Calculated properties

YAsS (space group I4/mmm) by HSE06 -> calculated band gap 0.00 eV
Ti2Te3Se (space group Pm) by r2SCAN+rVV10 -> states at Fermi level with spin-orbit coupling 0.36 per eV per atom
Cc Ga₂Se₃ (010)/Fd3̄m Ge (110) by r2SCAN+rVV10 -> work of separation 1.40 J/m², shortest distance across 2.44 Å, interface dipole -0.409 eV
Y5GaAl2 (space group I4/mcm) by r2SCAN (remark: metallic, and in good metals electrons carry most of the heat) -> bulk over shear modulus 1.65, longitudinal sound speed 4.81 km/s, transverse sound speed 2.79 km/s, mean sound speed 3.09 km/s, Debye temperature 308 K, minimum lattice thermal conductivity 0.65 W/(m K)
I-42m Ag2BaGeS4(001) on P42/mnm MgTa2O6(100) by r2SCAN+rVV10 -> work of separation 0.59 J/m², shortest distance across 2.40 Å, interface dipole -0.88 eV
AgBaSb (space group P6₃/mmc, #194), v_Ag by HSE06 -> transition level above valence band (0/-1) 0.00 eV, transition level below conduction band (0/-1) 0.51 eV
OsAcNaO₆ (space group P312, #149) by r2SCAN -> volume 14.9 Å³ per atom
NbMn₃O₈ (space group Cc, #9) by r2SCAN+U -> energy above hull 82 meV/atom, density 4.77 g/cm³
Ti5Ga2Si2 (space group Cmce) by r2SCAN -> field gradient Vzz (Ga) 7.69 ×10²¹ V/m², field gradient's asymmetry (Ga) 0.15, quadrupole coupling size (Ga) 31.8 MHz, highest NQR line (Ga) 16.0 MHz, field gradient Vzz (Si) 1.29 ×10²¹ V/m², field gradient's asymmetry (Si) 0.06
GaGdGe₂O₇ (space group P2₁/c, #14) by r2SCAN -> highest phonon frequency 910 cm-1, mean phonon frequency 391 cm-1, Debye temperature of the mean phonon frequency 750 K, widest phonon gap 79 cm-1, zero point energy 72.7 meV/atom, isochoric specific heat at 298 K 0.415 J/(g K)
triiron tetraselenide (Fe₃Se₄) (space group C2/m, #12) by PBEsol -> net magnetic moment 0.42 μB per atom [lab value: saturation moment per atom 0.0986 μB (ordered NiAs type)]
Sr2AuSb (space group Fm-3m) by r2SCAN+rVV10 -> bulk modulus 43 GPa
Np₃LiRb₂S₈ (space group P1, #1) by r2SCAN+rVV10 -> energy above hull 89 meV/atom, cohesive energy 4.69 eV/atom, density 4.50 g/cm³, formation energy with spin-orbit coupling -1.648 eV/atom
MnMg₅Se₆ (space group C2/m, #12) by r2SCAN and PBEsol+U -> static dielectric constant 19.5
MnInHfS3 (space group Cmcm), at 300 K by r2SCAN -> frequency below which heat is carried (50%) 67 cm-1, frequency below which heat is carried (90%) 265 cm-1
IrCoTi₈ (space group P2₁/m, #11), applied [001]–[100] shear of +2.25% by r2SCAN -> density of states within about 0.4 eV of the Fermi level 1.182 states/eV per atom, energy relative to the unstrained cell 1.666 meV/atom, shear stress 1.493 GPa
CuCa₂P₂ (space group C2/m, #12) by r2SCAN -> bulk modulus 69 GPa
amorphous Ni₄₅Hf₃₁P₂₄ by r2SCAN (remark: a learned potential made the glass) -> density 10.443 g/cm³, formation energy -0.743 eV/atom
BiAuW₅ (space group P3m1, #156) by PET-MAD, harmonic, on a structure that the potential relaxed and DFT didn't -> lowest optical phonon at Γ (negative if imaginary) by a learned potential 5 cm⁻¹, highest phonon at Γ without the LO shift by a learned potential 179 cm⁻¹, lowest phonon among the waves that double the cell (negative if imaginary) by a learned potential 1 cm⁻¹, most imaginary phonon (negative, or 0 if there is none) by a learned potential 0 cm⁻¹, top of the phonon spectrum by a learned potential 203 cm⁻¹, mean phonon frequency by a learned potential 127 cm⁻¹
Cu₃CaO₄ (space group Cmmm, #65) by HSE06 -> calculated least direct gap 3.36 eV
AcKPo₂ (space group R3̄m, #166) by r2SCAN+rVV10 shifted to the HSE06 gap -> refractive index at 589 nm (across c) 2.97, refractive index at 589 nm (along c) 2.69
PdNi₂Co (space group P4/mmm, #123) by phonons alone in PBEsol, with the spins held in order, at 300 K -> phonon-limited resistivity at 300 K 2.34 μΩ cm, phonon-limited mean free path of electrons at 300 K 62.8 nm
Sn₄Ge₂S₃Te₃ (space group P2/m, #10) by r2SCAN -> shortest distance from S to its first shell of neighbours 2.666 Å, longest distance from S to its first shell of neighbours 3.291 Å
ordered Mg₀.₂Cd₀.₂Zn₀.₆S (space group R3m, #160), +2% isotropic strain within the (0001) plane by r2SCAN -> lattice constant a 3.982 Å, lattice constant c 47.68 Å, density 3.751 g/cm³, mean distance to the nearest neighbour 2.380 Å, shortest distance from Zn to its first shell of neighbours 2.335 Å, longest distance from Zn to its first shell of neighbours 2.404 Å